DFT results

r²SCAN gives Ta<sub>4</sub>GeB in P4/mcc a cell volume V (12 atoms) of 181.6 Å³ and a volume per atom of 15.13 Å³.